Within DFT (r2SCAN), CuNa2Se4Ta (C2/c) is found to have a unit cell volume (Z = 4) of 863.4 Å³ and a volume per atom of 26.98 Å³.

Within SevenNet-l3i5 (machine-learned potential), CoFe4Mn4 (I4/mmm) is found to have a unit cell volume (Z = 2) of 196.6 Å³.